NiTiTeO6 (space group P42nm) by DFT-HSE06 → unit cell volume 191.7 Å³, number of atoms in the cell 18
rock-salt LiBr (space group Fm-3m) by PBE+D3(BJ) → unit cell volume 157.7 Å³, number of atoms in the cell 8
CsRbMo2F6 (space group F-43m) by r2SCAN+U → unit cell volume 770.0 Å³, number of atoms in the cell 40
TaTi3 (space group Fm-3m) by DFT-r2SCAN → unit cell volume (16 atoms) 278.7 Å³